Compound & Symmetry & Theory & Remark & Refractive index at 193 nm \\
\hline
Al4 Cu3 Pt1 & Im-3m, no. 229 & DFT-r2SCAN & doubtful: two programs disagree under PBEsol & 1.441 \\